At the an optimally tuned hybrid (PBE-based) level, sulvanite-type copper niobium selenide shows a tuned short-range Hartree–Fock exchange fraction of 25.7 % and a spread of the Wannier function used for tuning of 2.59 Å².

At the r2SCAN level, Ag₄O₅Ru (P1̄, #2) shows a crystallographic density Dx of 7.40 g/cc and an E_coh per atom of 3.66 eV per atom.